DFT results

At the HSE06 level, ZnC4H2O4 (C2/c) shows a calculated widest gap near the Fermi level of 4.878 eV and a calculated gap between filled and empty levels of 4.878 eV. At the r2SCANh level, wurtzite BeO (P63mc, No. 186) shows a calculated widest gap near the Fermi level of 9.537 eV and a calculated gap between filled and empty levels of 9.537 eV. Measurements on it find a band gap of 10.6 eV. At the DD-r2SCANH level, orthorhombic Rb2GeAs2 (Ibam, No. 72) shows a calculated widest gap near the Fermi level of 2.051 eV and a calculated gap between filled and empty levels of 2.051 eV. According to CAM-B3LYP, neutral V_F (12-fold site) in β-Na2ThF6 (27-atom cell) has a calculated widest gap near the Fermi level of 6.827 eV, a calculated gap between filled and empty levels of 4.581 eV, a net spin moment of the cell of 1 μB and a largest spin moment on one atom of 0.094 μB.